DFT results

formula; space group; method; remark; energy of mixing ΔE_mix (reference states: ZnTe and CdTe, both in space group P42/mnm) [meV per atom]
ordered Zn0.5Cd0.5Te; Pmn21; bond-order (force field); doubtful: it relaxed to a cell whose proportions differ from the given one's by over 8%; 21.49